First-principles data

Calculations on Re4Al3 in I4/mmm with r2SCAN, quasi-harmonic to first order, at constant pressure, with the electrons' part, if any yield a heat capacity at constant pressure at 300 K by r2SCAN of 158.2 J/(mol K).

With PET-OMAD-S (machine-learned potential), we obtain for InGaPAs in P3m1 a lowest optical phonon at the zone centre (negative if imaginary) of 48.12 cm⁻¹, a mean linear thermal expansion coefficient at 300 K of 5.077 10⁻⁶/K, a thermal expansion coefficient across the c axis at 300 K of 9.806 10⁻⁶/K, a thermal expansion coefficient along the c axis at 300 K of -4.380 10⁻⁶/K, a mean Grüneisen parameter at 300 K of 0.598 and a heat capacity at constant pressure at 300 K of 92.16 J/(mol K).

With DFT (r2SCAN), we obtain for Y2MgPt3Ga4 in #115 an energy above hull of 70 meV/atom, a cohesive energy of 4.77 eV/atom, a states at Fermi level of 0.50 per eV per atom, an unenhanced Sommerfeld coefficient of 11.9 mJ/(mol K²), a density of 9.44 g/cm³ and a formation energy with spin-orbit coupling of -0.921 eV/atom.

With DFT (r2SCAN), we obtain for Sc2Fe2B2C in #12 an energy above hull of 134 meV/atom, a cohesive energy of 5.77 eV/atom, a states at Fermi level of 0.40 per eV per atom, an unenhanced Sommerfeld coefficient of 6.51 mJ/(mol K²) and a density of 4.88 g/cm³.

Calculations on PdAl2 with DFT (r2SCAN) yield a volume change on forming from the elements of 9.94 %, a heat of formation of -184.5 kJ/mol, an energy above competing phases of 11.4 kJ/mol, a Young's modulus of 106 GPa, a bulk modulus of 120 GPa and a shear modulus of 39 GPa.

Calculations on non-crystalline Ag7In11Se52Te30 with r2SCAN+rVV10 (remark: a learned potential made the glass) yield a vibrational entropy at 300 K of 5.60 k_B per atom and a zero-point energy of 20.5 meV/atom.

With a learned potential, quasi-harmonic to first order, at constant pressure, without any electrons' part, on a structure that the potential relaxed and DFT didn't, we obtain for Ti2V3C4 in #12 a heat capacity at constant pressure at 300 K by a learned potential of 155.7 J/(mol K).

Calculations on Cu2As2O7 in C2/c with DFT (r2SCAN) yield an isochoric heat capacity (50 K) of 41 J/(mol K), an isochoric heat capacity (100 K) of 95 J/(mol K), an isochoric heat capacity (200 K) of 164 J/(mol K), an isochoric heat capacity (298 K) of 202 J/(mol K), an isochoric heat capacity (600 K) of 249 J/(mol K) and an isochoric heat capacity (1000 K) of 264 J/(mol K).